Calculated properties

Formula; Space group; System; Method; Remark; Result
TiCoOsAl; No. 216; -; r2SCAN; -; "electron density of states mass 3.6 m_e; effective density of conduction states at 300 K 1.7e+20 per cm³; distance to the next conduction band 0.00 eV; hole mass 0.28 m_e; hole density of states mass 0.84 m_e; effective density of valence states at 300 K 1.9e+19 per cm³"
In₈Ga₂Sn; No. 12; -; r2SCAN; -; "electrons per atom (filled shells, Ga 4p) 1.9; band centre from the Fermi level (filled shells, Ga 4p) -3.60 eV; electrons per atom (filled shells, Sn 5s) 1.6; band centre from the Fermi level (filled shells, Sn 5s) -6.43 eV; electrons per atom (filled shells, Sn 5p) 2.2; band centre from the Fermi level (filled shells, Sn 5p) -2.80 eV"
Ag2AlBO4; I-4; -; r²SCAN with spin–orbit coupling; "The undoped crystal's own electrons and holes change the coefficient by 10 μV/K or more up to 10¹⁸ per cm³ at 900 K, and the second set's often at heavier doping and lower temperature too. Those values hang on the gap, and on giving electrons and holes the same relaxation time. r2SCAN usually makes a gap too narrow. HSE06 gives these bands a gap of 2.44 eV; The holes are so heavy that they may hop rather than move in bands, which the calculation assumes"; "undoped conductivity over relaxation time (a, 900 K) 0.0087 ×10¹⁸ per Ω m s; undoped conductivity over relaxation time (c, 900 K) 0.0073 ×10¹⁸ per Ω m s"
GaPoBr; No. 14; substitutional tin on the gallium site; DD-RSH-CAM; -; "transition level above valence band (+1/0) 1.54 eV; transition level below conduction band (+1/0) 1.10 eV; transition level above valence band (0/-1) 1.77 eV; transition level below conduction band (0/-1) 0.87 eV"
Pt2Al; Cmc21; -; EAM (force field); "doubtful: it relaxed to a cell whose proportions differ from the given one's by over 8%; without LO-TO splitting"; highest zone-center phonon frequency 288 cm⁻¹
LiEuSb; No. 62; Eu-151 Moessbauer spectrometry; r²SCAN+rVV10; -; "isomer shift against EuF3 (Eu) -10.6 mm/s; quadrupole coupling (Eu) 4.58 mm/s; field gradient Vzz (Eu) 3.64 ×10²¹ V/m²; field gradient's asymmetry (Eu) 0.45"
MoB; No. 141; -; r2SCAN; -; "compliances at 0 K (S11 + S12) 1.58 1/TPa; compliances at 0 K (S13) -0.53 1/TPa; compliances at 0 K (S33) 2.13 1/TPa"
BiInAl2S6; C2/c; -; r²SCAN with spin–orbit coupling; -; "valence spin splitting 0.00 meV; valence spin splitting coefficient α 0.00 eV Å; conduction spin splitting 0.00 meV; conduction spin splitting coefficient α 0.00 eV Å"
BaSb₂O₆; No. 162; at a temperature of 600 K; r2SCAN; -; "frequency below which heat is carried in 100 nm grains (50%) 86 cm-1; frequency below which heat is carried in 100 nm grains (90%) 297 cm-1"
MgNi2WO6; R3; -; r²SCAN+U; -; "field gradient Vzz (Mg) 0.72 ×10²¹ V/m²; field gradient's asymmetry (Mg) 0.00; quadrupole coupling size (Mg) 3.45 MHz; highest NQR line (Mg) 1.03 MHz; field gradient Vzz (W) 5.00 ×10²¹ V/m²; field gradient's asymmetry (W) 0.00"
Sc₄Mg₃Sn; No. 166; -; r2SCAN; -; states at the Fermi level 0.68 per eV per atom
wurtzite BeO; -; +1.2% uniaxial strain parallel to [11̄00]; r2SCAN; -; "energy relative to the unstrained cell 1.137 meV/atom; uniaxial stress, positive in tension 4.869 GPa"
ordered Ta₀.₇₅Nb₀.₂₅Mn; No. 47; -; r2SCAN; -; "shear modulus 123 GPa; Young's modulus 317 GPa; Poisson ratio 0.29; density 12.6 g/cm³; hydrostatic bulk modulus 249 GPa; universal anisotropy index 0.54"
SnPt3S4Se4; P-3m1; Cl substituting for Se (next to 3 Pt), 6.25% Cl; GFN1-xTB (tight binding); doubtful: it relaxed to a cell whose proportions differ from the given one's by over 8%; calculated gap between filled and empty levels 0.000 eV
La2ScAu3Ge4; P-4m2; -; r2SCAN; -; "mean Bader basin volume (La) 23.0 Å³; mean Bader basin volume (Sc) 12.1 Å³; mean Bader basin volume (Au) 25.0 Å³; mean Bader basin volume (Ge) 20.7 Å³"
NiRhF₆; No. 148; -; HSE06; -; "calculated gap between filled and empty levels 2.013 eV; largest spin moment on one atom 1.790 μB"
amorphous HfO2; -; H on O's site, mean over sites; HSE06; "this method missed its lab check; a learned potential made the glass; only 3 of 6 sites gave a value"; "vertical level above valence band (charge 0 to -1) 5.63 eV; vertical level below conduction band (charge 0 to -1) 0.02 eV; vertical level above valence band (charge -1 to 0) 3.66 eV; vertical level below conduction band (charge -1 to 0) 1.98 eV"
Tb₂Fe₃Al; No. 194; -; r2SCAN; -; "density 8.13 g/cm³; energy above competing phases 40 meV/atom; states at Fermi level 0.68 per eV per atom"
CsCuUTe3; Cmcm; -; r²SCAN+rVV10; -; "energy above hull 0.0 meV/atom; cohesive energy 4.04 eV/atom; density 6.52 g/cm³; formation energy with spin-orbit coupling -0.969 eV/atom"
Zr₄Ru₅Sn; No. 123; Ru-99 Moessbauer spectrometry; r2SCAN; -; mean isomer shift against Ru metal -0.22 mm/s
Mg₂ZnS₃; No. 9; magnesium interstitial, Δμ at the growth limit of lowest defect ΔH_f; r²SCAN with HSE06 band edges; further charges may be stable; formation energy with Fermi level in mid gap 1.70 eV
As2SeS2; R-3m; -; r²SCAN with spin–orbit coupling; The undoped crystal's own electrons and holes change the coefficient by 10 μV/K or more up to 10¹⁹ per cm³ at 900 K, and the second set's often at heavier doping and lower temperature too. Those values hang on the gap, and on giving electrons and holes the same relaxation time. r2SCAN usually makes a gap too narrow. HSE06 gives these bands a gap of 1.16 eV; "undoped conductivity over relaxation time (a, 600 K) 0.0053 ×10¹⁸ per Ω m s; undoped conductivity over relaxation time (a, 900 K) 0.15 ×10¹⁸ per Ω m s; undoped conductivity over relaxation time (c, 600 K) 0.0019 ×10¹⁸ per Ω m s; undoped conductivity over relaxation time (c, 900 K) 0.055 ×10¹⁸ per Ω m s"
YMn₄Al₈; No. 139; substitutional iron on the manganese site, 12.5% Fe-doped; HSE06; -; "density of states within about 0.4 eV of the Fermi level 0.338 states/eV per atom; spin polarisation near the Fermi level -36.77 %; net spin moment of the cell 26.58 μB; largest spin moment on one atom 3.869 μB"
Y₄AuSe₃; No. 65; -; r2SCAN; -; bulk modulus 73 GPa